Computed values

- monoclinic MoTe₂ [P2₁/m]: r2SCAN+D3(BJ) minimum first-shell coordination distance d_min of Te 2.696 angstrom, longest Te bond length in the first coordination shell 2.821 angstrom